{"formula": "AcBrS", "sg": "P4/nmm", "xc": "GGA-PBEsol", "volume of the conventional unit cell [Å³]": 184.3, "number of formula units Z": 2, "volume per atom [Å³]": 30.72}
{"formula": "Au2CdGeS3Se", "sg": "Cm", "xc": "r²SCAN", "cell volume (Z = 2) [Å³]": 381.4, "volume per atom [Å³]": 23.84}
{"formula": "As2Ni2Sr", "sg": "P4/nmm", "xc": "SevenNet-l3i5 (machine-learned potential)", "cell volume (Z = 2) [Å³]": 176.3}
{"formula": "C3V4", "sg": "C2/m", "xc": "PET-MAD-S 1.6 (machine-learned potential)", "volume of the conventional unit cell (14 atoms) [Å³]": 137.8}
{"formula": "SrNb2O6", "sg": "Pmma", "xc": "r²SCAN", "cell volume V (Z = 2) [Å³]": 244.3}
{"formula": "B6NbTa2", "sg": "P6/mmm", "xc": "SevenNet-0 (machine-learned potential)", "unit-cell volume [Å³]": 83.54, "number of atoms in the cell": 9}
{"formula": "B2CeCo3", "sg": "P6/mmm", "xc": "rVV10", "unit-cell volume [Å³]": 67.68, "number of atoms in the cell": 6}
{"formula": "NiPTe", "sg": "Pmn21", "xc": "r²SCAN", "unit cell volume [Å³]": 108.3, "number of atoms in the cell": 6}
{"formula": "Nb3MnO6", "sg": "P6322", "xc": "r²SCAN", "volume of the unit cell (20 atoms) [Å³]": 243.1, "volume per atom [Å³]": 12.16}
{"formula": "MgPdSr", "sg": "P-6m2", "xc": "GGA-PBEsol", "unit cell volume (3 atoms) [Å³]": 77.62}
{"formula": "Al2MoTa2W3", "sg": "Pm", "xc": "PET-OMAD-S (machine-learned potential)", "conventional cell volume [Å³]": 125.7, "number of atoms in the cell": 8}
{"formula": "COTa2", "sg": "P4/mmm", "xc": "MACE-MPA-0 (machine-learned potential)", "cell volume (4 atoms) [Å³]": 44.69, "volume per atom [Å³]": 11.17}